Calculated properties

r²SCAN run on Sc4N (scandium nitride) in C2/c finished: log-log slope of magnetic moment versus volume = 1.21, bulk modulus (K) = 76.7 GPa
r²SCAN+U run on Ca3LaMn2Ir2O12 in P1 finished: log-log slope of magnetic moment versus volume = 1.79, bulk modulus (K) = 130 GPa
r²SCAN+U run on SrCo2SbF8 in P-1 finished: log-log slope of magnetic moment versus volume = 0.06, bulk modulus (K) = 56.0 GPa
r²SCAN run on Er-Fe-Ga compound Er2FeGa8 in P4/mmm (remark: 4f moments left out) finished: log-log slope of magnetic moment versus volume = 1.73, bulk modulus (K) = 81.5 GPa